{"formula": "Ti5Pt2C3", "sg": "R-3m", "xc": "DFT-r2SCAN", "resistivity times mean free path along worst axis [×10⁻¹⁶ Ω m²]": 17.9}
{"formula": "I4/mcm W2B(001) on Fd-3m SrPd2(100)", "xc": "r2SCAN+rVV10", "work of separation [J/m²]": 3.44, "shortest distance across [Å]": 2.58, "contact potential [eV]": 1.31}
{"formula": "LaAuOTe", "sg": "Cmme", "xc": "DFT-r2SCAN", "mean phonon frequency (La) [cm-1]": 126, "mean phonon frequency (Au) [cm-1]": 66, "mean phonon frequency (O) [cm-1]": 338, "mean phonon frequency (Te) [cm-1]": 107}
{"formula": "MgFeRh2", "sg": "P4/mmm", "xc": "DFT-r2SCAN", "field gradient Vzz (Mg) [×10²¹ V/m²]": -0.02, "field gradient Vzz (Fe) [×10²¹ V/m²]": -1.30, "field gradient's asymmetry (Fe)": 0.00, "field gradient Vzz (Rh) [×10²¹ V/m²]": 1.09, "field gradient's asymmetry (Rh)": 0.73}
{"formula": "HfMoSi2C4", "sg": "P3m1", "xc": "DFT-HSE06", "density of states within about 0.2 eV of the Fermi level [states/eV per atom]": 0.265}
{"formula": "Pd2RhSb", "sg": "P4/mmm", "xc": "DFT-r2SCAN", "interband ε2 (0.5 eV)": 43, "interband ε2 (0.75 eV)": 40, "interband ε2 (1 eV)": 57, "interband ε2 (1.25 eV)": 46, "interband ε2 (1.5 eV)": 39, "interband ε2 (2 eV)": 31}
{"formula": "CrTeSe", "sg": "P21/m", "xc": "r2SCAN+rVV10", "elastic constant (C44) [GPa]": 13.3, "elastic constant (C55) [GPa]": 8.8, "elastic constant (C66) [GPa]": 29.0, "elastic constant (C15) [GPa]": 1.2, "elastic constant (C25) [GPa]": -8.1, "elastic constant (C35) [GPa]": -0.6}
{"formula": "NbRh2Pd", "sg": "P4/mmm", "xc": "DFT-r2SCAN", "mean Bader basin volume (Nb) [Å³]": 12.3, "mean Bader basin volume (Rh) [Å³]": 15.7, "mean Bader basin volume (Pd) [Å³]": 15.3}